Calculated properties

compound & space group & system & method & remark & result \\
\hline
Au$_{3}$O$_{4}$(010) surface & P2$_{1}$/c & 13.6 Å film & HSEsol & - & E$_{vac}$ − E$_{F}$ 7.00 eV \\
HfSSe & P3m1 & - & HSE06+D3(BJ) & - & calculated direct band gap 1.780 eV \\
SrCd$_{2}$Sb$_{2}$ & P$\bar{3}$m1 & temperature: 600, bands: hse06, carriers: holes, doping: 19 & AMSET without the carriers' screening of phonons (r2SCAN's bands fitted to HSE06's, with spin-orbit coupling) & - & Seebeck coefficient calculated with AMSET at 600 K and a hole concentration of 10¹⁹ cm⁻³ 297 uV/K; peak thermoelectric power factor (PF) for holes calculated with AMSET at 600 K 16.8 μW/(cm K²); doping-optimised p-type AMSET power factor along the most favourable axis at 600 K 18.1 μW/(cm K²); best-to-worst-axis S²σ ratio at 600 K from AMSET, at the hole concentration that maximises the best-axis S²σ 1.1; peak p-type ZT at 600 K with an assumed lattice thermal conductivity 0.60 \\
beta-MoGe$_{2}$ & - & free holes & r2SCAN + SOC & The undoped crystal's own electrons and holes change the coefficient by 10 μV/K or more up to 10²⁰ per cm³ at 300 K, up to 10²¹ at 600 K and up to 10²¹ at 900 K, and the second set's often at heavier doping and lower temperature too. Those values, of which some even have their sign reversed, hang on the overlap, and on giving electrons and holes the same relaxation time. HSE06 gives these bands no gap & (S²σ/τ)_max at room temperature 1.6 ×10¹⁰ W/(m K² s); (S²σ/τ)_max at T = 600 K 2.9 ×10¹⁰ W/(m K² s); (S²σ/τ)_max at T = 900 K 1.4 ×10¹⁰ W/(m K² s) \\
Cs$_{2}$NaNdI$_{6}$ & Fm$\bar{3}$m & - & r2SCAN+rVV10 & 4f levels left out & energy above the hull (EAH) 27 meV atom⁻¹; calculated density 4.30 g/cm³; E$_{form}$ (SOC) -1.658 eV/atom \\
MgNiGe$_{2}$O$_{6}$ & C2/c & - & DFT-HSE06 & - & largest magnitude of the magnetisation integrated over one Ni-centred atomic sphere 1.73 Bohr magnetons \\
Li$_{3}$NbO$_{4}$(011) surface & P2/c & terminated by Li$_{2}$O over O, from the bulk band edges & DFT-HSE06 & - & E$_{vac}$ − E$_{CBM}$ 1.91 eV \\
ReF$_{6}$ & P$\bar{3}$1m & - & DFT (LDA) & - & largest on-site spin moment 0.689 Bohr magnetons \\
SrCu4Al6 & P-6m2 & - & DFT-r2SCAN & - & G 57.7 GPa; Young's modulus of elasticity 144 GPa; transverse contraction ratio 0.25; calculated density 4.76 g/cm³; B 95.6 GPa; A$_{U}$ 0.18 \\
Sr2Rh3Ge2 & Pmma & - & DFT-r2SCAN & - & interband ε$_{2}$ at 0.5 eV 38; interband ε$_{2}$ at 0.75 eV 24; interband ε$_{2}$ at 1 eV 23; interband ε$_{2}$ at 1.25 eV 31; interband ε$_{2}$ at 1.5 eV 29; interband ε$_{2}$ at 2 eV 17 \\
Ba$_{8}$Bi$_{5}$F & I$\bar{4}$ & - & r2SCAN+rVV10 & - & conduction-band density-of-states effective mass 0.29 m0; effective DOS N$_{c}$ (T = 300 K) 3.9e+18 cm^-3; energy separation to the next conduction band 0.38 eV; effective mass of a hole (m*$_{h}$) 0.61 m0; m$_{dh}$* 1.2 m0; effective density of states in the valence band at room temperature 3.5e+19 cm^-3 \\
La$_{16}$MoPd$_{15}$Sb$_{32}$ & I$\bar{4}$2m & - & r2SCAN+rVV10 & - & formation energy -0.97 eV/atom \\
Ca(AsF$_{6}$)(BF$_{4}$) & Pnma & - & DFT-r2SCAN & - & principal component of the electric field gradient at the calcium site 1.55 ×10²¹ V/m²; EFG asymmetry parameter η at the Ca site 0.64; abs(C$_{Q}$) for Ca 1.53 MHz; highest Ca NQR frequency 0.313 MHz; principal component of the electric field gradient at the boron site -0.063 ×10²¹ V/m²; EFG asymmetry parameter η at the B site 0.48 \\
In$_{3}$SbP$_{2}$As$_{2}$ & Amm2 & - & DFT-HSE06 & - & formation energy -0.07 eV/atom \\
Ca1 N2 Sn1 & R$\bar{3}$m, no. 166 & - & DFT-HSE06 & - & electron effective mass 0.20 m0 \\
NaFe$_{2}$Cl$_{6}$ & C2 & - & r2SCAN+U+rVV10 & - & distance between the nearest iron and chlorine atoms 2.18 angstrom; distance between the nearest sodium and chlorine atoms 2.67 angstrom \\